Simulation summary

With r2SCAN with HSE06 band edges, we obtain for O on F's site in SrYF5 in C2/c (site 4e at 0 0.88 0.25) a no-phonon line energy for electron trapping by the defect in charge state 0 of 5.49 eV, a reorganisation energy λ for electron capture by a centre of charge 0 of 2.06 eV, an average phonon energy for electron capture in charge state 0 of 37 meV, a lower bound on the HR factor for electron capture at charge 0 of 55.5 and a luminescence band maximum for radiative capture of an electron by the defect with charge 0 of 3.42 eV.
With r2SCAN with HSE06 band edges, we obtain for nitrogen at the oxygen position in orthorhombic perovskite yttrium orthoscandate (8d site (0.19, 0.57, 0.69)) (remark: further charges may be stable) a transition level ε(+3/+2) measured from the VBM of 0.95 eV, a transition level ε(+3/+2) measured down from the CBM of 5.38 eV, a transition level ε(+2/+1) measured from the VBM of 1.64 eV, a transition level ε(+2/+1) measured down from the CBM of 4.69 eV, a transition level ε(+1/0) measured from the VBM of 1.76 eV and a transition level ε(+1/0) measured down from the CBM of 4.57 eV.